| compound | symmetry | theory | result |
|---|---|---|---|
| InMgY3 | Cmcm, No. 63 | r²SCAN | E above hull 10 meV/atom; atomization energy per atom 3.63 eV per atom; density of states at the Fermi level 0.60 per eV per atom; γ_bare 7.05 mJ/(mol K²); mass density 4.77 g/cc |
| GaFe5Ti6 | Immm, No. 71 | r²SCAN | E above hull 25 meV/atom; atomization energy per atom 4.79 eV per atom; density of states at the Fermi level 0.57 per eV per atom; γ_bare 16.2 mJ/(mol K²); mass density 6.33 g/cc |
| BiSc4SbTe2 | P2/m, No. 10 | r²SCAN+rVV10 | E above hull 38 meV/atom; atomization energy per atom 4.57 eV per atom; density of states at the Fermi level 0.54 per eV per atom; γ_bare 10.24 mJ/(mol K²); mass density 6.21 g/cc; ΔE_f with SOC -1.159 eV per atom |
| PdErSi | Pmmn, No. 59 | r²SCAN | E above hull 0.0 meV/atom; density of states at the Fermi level 0.28 per eV per atom; γ_bare 2.01 mJ/(mol K²); mass density 9.17 g/cc |